DFT results

Crystal & Symmetry & Theory & Remark & Result \\
\hline
orthorhombic Zn$_{5}$In & Cmmm, #65 & DFT (r2SCAN) & - & volume of the unit cell (12 atoms) 195.0 Å³ \\
rhombohedral In$_{2}$Ga$_{5}$P$_{6}$Sb & R3m, #160 & PET-OMAD-S (machine-learned potential) & - & volume of the unit cell (hexagonal axes, 42 atoms) 953.5 Å³ \\
rhombohedral Zr$_{8}$N$_{5}$ & R$\bar{3}$m, #166 & DFT (r2SCAN) & - & unit cell volume (hexagonal axes) 583.4 Å³; number of formula units Z 3; volume per atom 14.96 Å³ \\
orthorhombic MoAu$_{5}$ & Cmmm, #65 & DFT (r2SCAN) & not the ground state & unit cell volume (12 atoms) 211.1 Å³ \\